First-principles data

## Hf₃GeO₈ (space group I4̄2m)
a search for surface states (r2SCAN) results
calculated Eg(surface, semilocal): 4.43 eV